Simulation summary

PbTlRh4Mg2 (P4/mmm, #123)
functional: DFT-r2SCAN
phonon-limited resistivity at 300 K along the best direction in r2SCAN: 5.12 μΩ cm
ratio of the highest to the lowest resistivity by direction in r2SCAN: 1
phonon-limited resistivity at 77 K by Ziman's formula in r2SCAN: 0.88 μΩ cm
rise of the phonon-limited resistivity with temperature at 300 K in r2SCAN: 0.36 % per K
Drude lifetime of the electrons at 300 K: 54.0 fs
plasma energy in r2SCAN: 4.21 eV